Q: What does r²SCAN give for titanium palladium nitride (Ti6PdN) [P-1, triclinic]?
A: The stiffness coefficient c11 is 244 GPa, the stiffness coefficient c12 is 79.1 GPa, the stiffness coefficient c13 is 85.6 GPa, the stiffness coefficient c22 is 238 GPa, the stiffness coefficient c23 is 95.1 GPa and the stiffness coefficient c33 is 245 GPa.

Q: What does r²SCAN give for Sr2InGa2 [C2/m]?
A: The stiffness coefficient c44 is 35.0 GPa, the stiffness coefficient c55 is 27.7 GPa, the stiffness coefficient c66 is 29.0 GPa, the stiffness coefficient c15 is -4.2 GPa, the stiffness coefficient c25 is 5.2 GPa and the stiffness coefficient c35 is -0.7 GPa.

Q: What does r²SCAN give for manganese vanadium selenide (MnV2Se4) [C2/m, monoclinic]?
A: The stiffness coefficient c46 is -2.5 GPa.

Q: What does r²SCAN+rVV10 give for C9H14O3 [P-1, triclinic]?
A: The stiffness coefficient c45 is -0.2 GPa, the stiffness coefficient c46 is -0.7 GPa and the stiffness coefficient c56 is -2.3 GPa.

Task: estimate the r²SCAN+rVV10 and r²SCAN result for ZrGeTe4 [Cmc2_1, orthorhombic].
Answer: stiffness coefficient c44 18.8 GPa, stiffness coefficient c55 22.1 GPa and stiffness coefficient c66 15.2 GPa

Task: estimate the r²SCAN result for the Ti-Ni-Zn compound Ti3Ni4Zn2 [P-3m1, trigonal].
Answer: stiffness coefficient c11 276 GPa, stiffness coefficient c12 123 GPa, stiffness coefficient c13 94.9 GPa, stiffness coefficient c33 299 GPa, stiffness coefficient c44 35.1 GPa and stiffness coefficient c14 -32.0 GPa

Task: estimate the r²SCAN and PBEsol+U result for strontium manganese zirconium sulfide (Sr2MnZrS5) [Cmc2_1, orthorhombic].
Answer: stiffness coefficient c11 112 GPa, stiffness coefficient c12 27.2 GPa, stiffness coefficient c13 25.4 GPa, stiffness coefficient c22 77.5 GPa, stiffness coefficient c23 33.8 GPa and stiffness coefficient c33 50.6 GPa

Q: What does r²SCAN+rVV10 give for SiSeS [C2/m]?
A: The stiffness coefficient c44 is 4.5 GPa, the stiffness coefficient c55 is 5.0 GPa, the stiffness coefficient c66 is 2.5 GPa, the stiffness coefficient c15 is -4.5 GPa, the stiffness coefficient c25 is 4.0 GPa and the stiffness coefficient c35 is 5.1 GPa.